Simulation summary

| formula | symmetry | functional | result |
|---|---|---|---|
| MnFe<sub>2</sub>Ni<sub>3</sub> | P4/mmm, no. 123 | MEAM (force field) | cell volume V 69.38 Å³; number of formula units Z 1 |
| SrGaAlTeSe<sub>3</sub> | Aem2, no. 39 | DFT (PBEsol) | cell volume V 771.3 Å³; number of atoms in the cell 28 |
| ZnSnSb2 | I-42d | AM05 | cell volume V (16 atoms) 501.4 Å³ |
| Ba3Mg2Zn | P4/mmm | r2SCAN meta-GGA | cell volume V 234.5 Å³; number of atoms in the cell 6; volume per atom 39.09 Å³ |
| CeB<sub>6</sub> | Pm-3m, no. 221 | PBE+D3 | cell volume V 68.11 Å³; number of atoms in the cell 7 |
| cubic BaZrO3 | Pm-3m | r2SCAN+rVV10 | cell volume V 73.74 Å³; number of formula units Z 1 |
| Na<sub>2</sub>ThAu<sub>2</sub>Se<sub>4</sub> | C2/m, no. 12 | PET-MAD-S 1.6 (machine-learned potential) | cell volume V (18 atoms) 443.1 Å³ |
| C<sub>13</sub>H<sub>13</sub>N<sub>3</sub>OS | P2<sub>1</sub>, no. 4 | r2SCAN+rVV10 | cell volume V (Z = 2) 582.2 Å³ |
| Ag<sub>2</sub>ZnSiS<sub>2</sub>Te<sub>2</sub> | Fmm2, no. 42 | HSE06 hybrid DFT | cell volume V 813.6 Å³; number of formula units Z 4 |
| LaAg<sub>2</sub>GeSi | I4mm, no. 107 | HSE06 hybrid DFT | cell volume V 203.4 Å³; number of formula units Z 2 |
| Cs3Rb3Cl2Br4 | C2 | optB88-vdW | cell volume V 1015 Å³; number of formula units Z 2 |
| SrHg<sub>2</sub> | Imma, no. 74 | r2SCAN meta-GGA | cell volume V (Z = 4) 341.5 Å³ |
| Ir<sub>3</sub>Ni<sub>7</sub> | C2/m, no. 12 | DFT (PBEsol) | cell volume V (20 atoms) 230.7 Å³; volume per atom 11.54 Å³ |
| K<sub>2</sub>Te<sub>3</sub> | Pnma, no. 62 | r2SCAN+rVV10 | cell volume V (Z = 4) 736.6 Å³ |
| TiSi<sub>2</sub> | P2<sub>1</sub>/m, no. 11 | r2SCAN meta-GGA | cell volume V 84.97 Å³; number of formula units Z 2 |
| Mn2CoPtNi4 | Pmm2 | PET-OMat-S (machine-learned potential) | cell volume V 95.22 Å³; number of atoms in the cell 8 |
| Sr7CaIn2Bi2 | Fmm2 | DFT (PBE) | cell volume V 1946 Å³; number of formula units Z 4; volume per atom 40.54 Å³ |
| B1 TaC | - | r2SCAN+SOC | cell volume V (8 atoms) 88.74 Å³; volume per atom 11.09 Å³ |
| HgCdTeSe | R3m, no. 160 | HSE06+D3 | cell volume V (hexagonal axes) 368.3 Å³; number of formula units Z 3 |
| LuPdAs | P6<sub>3</sub>mc, no. 186 | r2SCAN meta-GGA | cell volume V 113.6 Å³; number of atoms in the cell 6 |
| Ga3PAs2 | I-4m2 | PET-OMAD-S (machine-learned potential) | cell volume V (12 atoms) 261.6 Å³ |
| NbSi<sub>5</sub>C<sub>6</sub> | P3m1, no. 156 | DFT (PBEsol) | cell volume V 131.6 Å³; number of formula units Z 1 |
| Nb<sub>4</sub>TaCN<sub>4</sub> | P-6m2, no. 187 | HSE06 hybrid DFT | cell volume V 107.9 Å³; number of formula units Z 1 |
| SnZnO2 | P4/mmm | MACE-MPA-0 (machine-learned potential) | cell volume V (4 atoms) 55.22 Å³ |